DFT results

* ZnCdMnNbO6 [P1, #1], spins alternating (010) planes: HISS largest on-site spin moment 3.467 μ_B, E − EFM (FM-initialized reference) -0.73 meV per Mn atom
* hexagonal lanthanum sesquioxide, O vacancy paired with a F-for-O substitution: PBE0 binding energy of the complex ((F_O-V_O)³⁺ from F_O¹⁺ + V_O²⁺, positive = bound) -0.42 eV, binding energy of the complex ((F_O-V_O)²⁺ from F_O¹⁺ + V_O¹⁺, positive = bound) -0.28 eV, binding energy of the complex ((F_O-V_O)¹⁺ from F_O¹⁺ + V_O⁰, positive = bound) -0.18 eV